Formula	Symmetry	Theory	Result
Ca2LuSbO6	R-3, No. 148	r²SCAN	m_n* parallel to the (001) plane 0.45 m₀; c-axis electron effective mass 0.40 m₀
Cs3NaZn2Sn2	Pm	r²SCAN	m_e*[010] 0.42 m₀; electron effective mass at 3° from the normal to the bc plane 0.86 m₀; electron m* at 3° relative to the c axis 5.5 m₀